First-principles data

MnSb2 [I4/mcm, tetragonal] by r2SCAN+rVV10 -> volume of the unit cell (12 atoms) 257.1 Å³
Ba2LaO6Ta [R-3, rhombohedral] by hybrid DFT (HSE06) -> volume of the unit cell (hexagonal axes) 483.0 Å³, number of formula units Z 3, volume per atom 16.10 Å³